Simulation summary

Crystal; Space group; Method; Result; observed
Cs2LiCeCl6 elpasolite; -; r²SCAN+U; "energy above hull 1 meV/atom; density 3.40 g/cm³"; -
HgIn2SnI4; C2/m, #12; r²SCAN+rVV10; "energy above hull 22 meV/atom; cohesive energy 2.35 eV/atom; density 6.01 g/cm³; formation energy with spin-orbit coupling -0.413 eV/atom"; -
SnS2; R-3m, #166; r²SCAN+rVV10; "energy above hull 0.0 meV/atom; cohesive energy 3.73 eV/atom; density 4.37 g/cm³; formation energy with spin-orbit coupling -0.515 eV/atom"; "SnS2 (P-3m1): cohesive energy 3.49 eV per atom (heats of formation), density 4.47 g/cm³; SnS2 (berndtite, P-3m1): formation enthalpy -40 kcal/mol"
Rb2LiYAt6; Fm-3m; r²SCAN+rVV10; "energy above hull 42 meV/atom; density 5.67 g/cm³; formation energy with spin-orbit coupling -1.213 eV/atom"; -